Simulation summary

Within r2SCAN, trigonal Ag7Au3Al in P3m1, No. 156 is found to have a mean ε2 over 800–2500 nm (interband only, no Drude term) of 50.
tetragonal BeZn3Se4 in I-42m, No. 121 was studied in HSE06, where its E_f equals -0.88 eV atom⁻¹.
Within r2SCAN, orthorhombic Sr2Pt3Al5 in Cmc21, No. 36 is found to have an avg. Bader vol. (Sr) of 17.4 Å3, an avg. Bader vol. (Pt) of 36.1 Å3 and an avg. Bader vol. (Al) of 11.0 Å3.
Within r²SCAN+rVV10, melt-quenched amorphous Si0.15C0.51O0.05H0.29 (ρ = 2.197 g/cm³) (remark: a learned potential made the glass) is found to have a harmonic heat capacity at 100 K of 0.215 kJ/(kg K), a harmonic heat capacity at 150 K of 0.388 kJ/(kg K), a harmonic heat capacity at 200 K of 0.556 kJ/(kg K), a harmonic heat capacity at 250 K of 0.716 kJ/(kg K), a harmonic heat capacity at 300 K of 0.864 kJ/(kg K) and a harmonic heat capacity at 400 K of 1.12 kJ/(kg K).
N-type carriers in orthorhombic Ca3BiP in Pnma, No. 62 was studied in r²SCAN with spin–orbit coupling, where its Seebeck coefficient at 900 K and a carrier concentration of 1e+18 cm⁻³ equals -635 μV K⁻¹, its Seebeck coefficient at 900 K and a carrier concentration of 1e+19 cm⁻³ equals -446 μV K⁻¹, its Seebeck coefficient at 900 K and a carrier concentration of 1e+20 cm⁻³ equals -257 μV K⁻¹ and its Seebeck coefficient at 900 K and a carrier concentration of 1e+21 cm⁻³ equals -109 μV K⁻¹.
RhSn2 on InGaP2(001) was studied in r2SCAN, where its γ_int equals 0.82 J/m^2.
A Vac(Nb) center in sulvanite Cu3NbTe4 was studied in HSE06 (remark: further charges may be stable), where its (+/0) level relative to the valence band maximum equals 0.07 eV, its (+/0) level's depth below the conduction band minimum equals 1.45 eV, its (0/-) level relative to the valence band maximum equals 0.57 eV, its (0/-) level's depth below the conduction band minimum equals 0.95 eV, its (-/2-) level relative to the valence band maximum equals 0.99 eV and its (-/2-) level's depth below the conduction band minimum equals 0.53 eV.
Within MS0, cubic Mg2SnSe4 in Fd-3m, No. 227 (+1.6% biaxial strain in the (001) plane, other dimensions held) is found to have a ΔE vs. the undeformed cell of 4.616 meV atom⁻¹ and an average in-plane normal stress (+ tensile, − compressive) of 1.933 GPa.
A Li(Sr) center in monoclinic SrSi7N10 in Pc, No. 7 was studied in r²SCAN with HSE06 band edges (remark: further charges may be stable), where its emission bandwidth at 300 K for electron capture by a center of charge 0 equals 0.69 eV.
Within r2SCAN, hexagonal La6NiAl2 in P-62m, No. 189 is found to have a perceptual lightness L* of 85, a colour parameter a* of 2, a yellowness (b*) of 3 and a colour coordinate C* (CIELAB) of 3.
Within PBEsol, rhombohedral ZnInAsTe in R3m, No. 160 is found to have an E_f of -0.28 eV atom⁻¹.
a monoclinic Fe(TeO3)F(001) slab in P21/c, No. 14 (outermost layer F, subsurface FeO) was studied in r²SCAN+U, where its height of occupied surface states above the valence-band maximum (VBM) equals 0.11 eV and its direction-averaged surface stress (tensile positive) equals -0.4 N/m.